## C14 HfFe2 (P63/mmc)
LDA results
magnetic moment per formula unit: 2.71 μB

## NiBSb2 (Cmmm, #65)
r2SCAN+rVV10 results
total magnetic moment: 0.00 μB/formula unit

## MoH (Fm-3m)
PBE results
magnetic moment per formula unit: 0.00 μB

## CsUS3 (cesium uranium sulfide) (P6_3/mmc, #194)
r2SCAN+rVV10 results
M_tot: 0.00 μB per formula unit

## manganese tantalate (P4_2/mnm, #136)
r2SCAN+rVV10 results
magnetic moment per formula unit: 0.00 μB

## LuHfTaO6 (lutetium hafnium tantalum oxide) (P2/c, #13)
r²SCAN results
magnetic moment per formula unit: 0.00 μB

## Co10SiGe (Imm2)
N12 results
remark: another spin order may be lower
total spin moment: 11.91 μB per formula unit

## potassium fluorotantalate (P2_1/c, #14)
r²SCAN results
magnetic moment: 0.00 μB per formula unit